| formula | symmetry | method | calculated margin of the split-off energy over the gap that the coupling leaves [eV] |
|---|---|---|---|
| AgInTe2 | I-42d | derived from HSE06 and from a study of the band edges with spin-orbit coupling (r2SCAN) | -0.13 |